[r²SCAN+rVV10] BiZr2As (space group R-3m, no. 166): unit cell volume (hexagonal axes, 12 atoms) = 278.1 Å³